First-principles data

Q: What does r2SCAN+D3(BJ) give for Au4Br3ClSe4 (space group #1)?
A: The directionally averaged hole effective mass (harmonic mean) is 1.395 m_e, the highest phonon frequency at q = 0 for the cell used in the calculation is 321.4 cm^-1 and the mixing enthalpy with respect to P-1 AuSeCl and P-1 AuSeBr is 0.578 meV per atom.

Task: estimate the optPBE-vdW result for AgSScSe (space group #8).
Answer: directionally averaged hole effective mass (harmonic mean) 0.333 m_e

Q: What does DFT-r2SCAN give for Cd3Zn5Se4Te4 (space group R3m)?
A: The directionally averaged hole effective mass (harmonic mean) is 0.308 m_e.

Q: What does DFT-r2SCAN give for BaLaPSe (space group R3m) (on the lattice of SrLaPSe)?
A: The directionally averaged hole effective mass (harmonic mean) is 0.669 m_e.

Q: What does DFT (LDA) give for AsCu2K4Sb (space group #38) (-3% strain along [100], no Poisson relaxation)?
A: The directionally averaged hole effective mass (harmonic mean) is 1.491 m_e.

Task: estimate the vdW-DF3-opt2 result for In2LaO6Y (space group #31).
Answer: directionally averaged hole effective mass (harmonic mean) 1.155 m_e

Q: What does DFT-r2SCAN give for HgMgSeTe (space group #160)?
A: The directionally averaged hole effective mass (harmonic mean) is 0.174 m_e.

Q: What does DFT-PBEsol give for Ge (space group P43212) (+1% biaxial strain in the (001) plane) (remark: doubtful: the gap is so narrow that the bands may be inverted)?
A: The directionally averaged hole effective mass (harmonic mean) is 0.224 m_e.
In the lab, unstrained Ge (Fd-3m) shows a hole mass of 0.3 m_e (298 K).

Task: estimate the DFT (LDA) result for O7Sr2Ta2 (space group #36) ([010] axis strained uniaxially by +1.5%) (remark: doubtful).
Answer: directionally averaged hole effective mass (harmonic mean) 2.721 m_e

Q: What does rSCAN give for HfSnS4 (space group Pnc2)?
A: The directionally averaged hole effective mass (harmonic mean) is 0.374 m_e and the mixing enthalpy with respect to Pbcn SnS2 and Pbcn HfS2 is 10.51 meV per atom.

Q: What does DFT-PBEsol give for Hg4O8SrZn3 (space group #166)?
A: The directionally averaged hole effective mass (harmonic mean) is 1.231 m_e, the Voigt–Reuss–Hill shear modulus is 19.14 GPa, the isotropic Young's modulus in the Voigt–Reuss–Hill (VRH) scheme is 53.86 GPa, the elastic stiffness coefficient c11 is 118.0 GPa, the elastic stiffness coefficient c12 is 55.75 GPa and the elastic stiffness coefficient c13 is 73.12 GPa.

Q: What does DFT-r2SCAN give for CuGaSnTe4 (space group I-4)?
A: The directionally averaged hole effective mass (harmonic mean) is 0.259 m_e.

Q: What does DFT-PBEsol give for delafossite AgInO2 (space group R-3m) (-3% biaxial strain in the (11-20) plane) (remark: doubtful)?
A: The directionally averaged hole effective mass (harmonic mean) is 0.772 m_e.

Q: What does DFT-PBEsol give for Cd6S2Se3Te (space group #157)?
A: The directionally averaged hole effective mass (harmonic mean) is 0.234 m_e, the Voigt–Reuss–Hill shear modulus is 15.42 GPa, the isotropic Young's modulus in the Voigt–Reuss–Hill (VRH) scheme is 42.14 GPa, the elastic stiffness coefficient c11 is 74.24 GPa and the elastic stiffness coefficient c12 is 44.71 GPa.

Task: estimate the vdW-DF-cx result for LiLuTe2 (space group #166).
Answer: directionally averaged hole effective mass (harmonic mean) 0.345 m_e

Q: What does r2SCAN+D3(BJ) give for C10H8N6 (space group #14) (shear strain of +2.25% between the [100] and [010] directions) (remark: doubtful)?
A: The directionally averaged hole effective mass (harmonic mean) is 3.254 m_e.

Task: estimate the DFT-r2SCAN result for La2PdZnO6 (space group R-3).
Answer: directionally averaged hole effective mass (harmonic mean) 2.408 m_e

Q: What does WC give for NO2SrTa (space group #99)?
A: The directionally averaged hole effective mass (harmonic mean) is 0.513 m_e.

Task: estimate the TM result for CMgN2 (space group #166) ([0001] axis strained uniaxially by -1%).
Answer: directionally averaged hole effective mass (harmonic mean) 1.155 m_e, total energy per atom referenced to zero strain 1.286 meV per atom and applied uniaxial stress (σ > 0 for tension) -3.681 GPa

Q: What does TASK give for C18H10Cl2 (space group #2) (at a pressure of 6 GPa)?
A: The directionally averaged hole effective mass (harmonic mean) is 1.808 m_e.

Q: What does DFT-r2SCAN give for InLuN2 (space group #141) (remark: doubtful)?
A: The directionally averaged hole effective mass (harmonic mean) is 0.449 m_e.

Q: What does DFT (LDA) give for Al3As4In2Sb (space group #160)?
A: The directionally averaged hole effective mass (harmonic mean) is 0.122 m_e.

Q: What does rMS-RPBEl give for CaLi4P2 (space group R-3m)?
A: The directionally averaged hole effective mass (harmonic mean) is 0.448 m_e.

Q: What does optB88-vdW give for C5H13Cl3N2Cd (space group #4) (remark: doubtful)?
A: The directionally averaged hole effective mass (harmonic mean) is 3.464 m_e.

Q: What does DFT-PBEsol give for CdS2Se3Zn4 (space group #44) (biaxially strained by -1% in the (100) plane)?
A: The directionally averaged hole effective mass (harmonic mean) is 0.265 m_e, the total energy per atom referenced to zero strain is 1.672 meV per atom and the mean in-plane stress (negative in compression) is -1.215 GPa.

Q: What does TASK give for ordered Cd0.8Hg0.2Te (space group #160)?
A: The directionally averaged hole effective mass (harmonic mean) is 0.208 m_e.

Task: estimate the DFT-r2SCAN result for K2Li2Cd2Se3S (space group C2).
Answer: directionally averaged hole effective mass (harmonic mean) 0.665 m_e

Task: estimate the DFT-r2SCAN result for Cd2KPb2Rb3 (space group #6) (remark: doubtful: the gap is so narrow that the bands may be inverted).
Answer: directionally averaged hole effective mass (harmonic mean) 0.800 m_e

Task: estimate the MS1 result for CsIBr2 (space group R-3m).
Answer: directionally averaged hole effective mass (harmonic mean) 1.810 m_e

Q: What does r2SCAN+D3(BJ) give for a sheet of Ga2SeS (space group Imm2) (1 layer) (remark: doubtful)?
A: The directionally averaged hole effective mass (harmonic mean) is 3.216 m_e.

Q: What does rSCAN give for F8TlV (space group #38) ([001] axis strained uniaxially by -1%) (remark: doubtful)?
A: The directionally averaged hole effective mass (harmonic mean) is 0.899 m_e.

Q: What does DFT (LDA) give for GeIrTa (space group #216)?
A: The directionally averaged hole effective mass (harmonic mean) is 0.663 m_e.